First-principles data

## orthorhombic Cu₂In in Cmcm, #63, +0.5% (001) biaxial strain
CHGNet 0.3.0 (machine-learned potential) results
energy relative to the unstrained structure: 0.168 meV/atom
avg. in-plane stress (+ = tension): 0.306 GPa

## hexagonal molybdic anhydride in P6₃, #173, +2.4% (10-10) biaxial strain, out-of-plane dimension fixed
PET-OMat-S (machine-learned potential) results
energy relative to the unstrained structure: 7.682 meV/atom
avg. in-plane stress (+ = tension): 3.716 GPa

## orthorhombic MoPd in Pmma, #51, +3% (100) biaxial strain
EAM (force field) results
energy relative to the unstrained structure: 18.48 meV/atom
avg. in-plane stress (+ = tension): 5.788 GPa

## monoclinic CdGeAsSb in Cc, #9, -1% (100) biaxial strain
r2SCAN meta-GGA results
energy relative to the unstrained structure: 1.873 meV/atom
avg. in-plane stress (+ = tension): -1.078 GPa

## cubic TiMnRhGe in F-43m, #216, -1.6% (001) biaxial strain
LAK results
energy relative to the unstrained structure: 8.674 meV/atom
avg. in-plane stress (+ = tension): -6.367 GPa

## hexagonal YZnAl in P6₃/mmc, #194, -2.4% (0001) biaxial strain
SevenNet-0 (machine-learned potential) results
energy relative to the unstrained structure: 8.861 meV/atom
avg. in-plane stress (+ = tension): -2.778 GPa

## trigonal YScInN₃ in P3m1, #156, -0.75% (10-10) biaxial strain
r2SCAN meta-GGA results
energy relative to the unstrained structure: 1.887 meV/atom
avg. in-plane stress (+ = tension): -2.976 GPa

## berndtite (stannic sulfide) in P-3m1, #164, strained +1.2% in shear between [0001] and [11-20]
SCAN+rVV10 results
energy relative to the unstrained structure: 0.093 meV/atom
τ: 0.123 GPa

## monoclinic CsLiSnBr₄Cl₂ in C2, #5, -1% (001) biaxial strain
DFT (PBEsol) results
energy relative to the unstrained structure: 0.484 meV/atom
avg. in-plane stress (+ = tension): -0.226 GPa

## zinc-blende boron monophosphide, -2.4% strain applied along the [001] axis
DFT (PBEsol) results
energy relative to the unstrained structure: 6.555 meV/atom
longitudinal stress in uniaxial tension (+) or compression (−): -7.478 GPa

## rhombohedral ScInS₂ in R3m, #160, -1.2% (0001) biaxial strain
DFT (PBEsol) results
energy relative to the unstrained structure: 2.270 meV/atom
avg. in-plane stress (+ = tension): -1.358 GPa

## Cd3Zn3S2Te4 in P3m1, +2.25% shear strain between [1-100] and [0001]
DFT-LDA results
energy relative to the unstrained structure: 0.660 meV/atom
τ: 0.348 GPa

## monoclinic ZnCd₂C₃N₆ in C2/m, #12, +1% (010) biaxial strain
optB88-vdW results
energy relative to the unstrained structure: 1.617 meV/atom
avg. in-plane stress (+ = tension): 2.038 GPa

## monoclinic Hf₂CoNi₃Si₄ in Cm, #8, strained +0.75% in shear between [001] and [010]
PET-OMAD-S (machine-learned potential) results
energy relative to the unstrained structure: 0.165 meV/atom
τ: 0.534 GPa

## rock-salt yttrium(III) nitride in Fm-3m, #225, strained +3.38% in shear between [001] and [110]
DFT-LDA results
energy relative to the unstrained structure: 6.407 meV/atom
τ: 4.386 GPa

## rhombohedral Pb₂Y₂ZnW₂O₁₂ in R-3, #148, +1% (0001) biaxial strain
SevenNet-l3i5 (machine-learned potential) results
energy relative to the unstrained structure: 2.001 meV/atom
avg. in-plane stress (+ = tension): 2.377 GPa